Calculated properties

CoF2 (cobalt(II) fluoride) [No. 136], 600 K / r2SCAN+U / lattice thermal conductivity 4.7 W/(m K) / isotopically pure lattice thermal conductivity 4.7 W/(m K) / lattice thermal conductivity in 100 nm grains 4.2 W/(m K) / lattice thermal diffusivity 1.4 mm²/s / isochoric heat capacity 3.40 MJ/(m³ K) / heat capacity weighted anharmonic linewidth percent of frequency 5.8
BiLa3S6 [No. 148], 300 K / r2SCAN+rVV10 / lattice thermal conductivity (a) 2.7 W/(m K) / lattice thermal conductivity (b) 2.7 W/(m K) / lattice thermal conductivity (c) 2.4 W/(m K)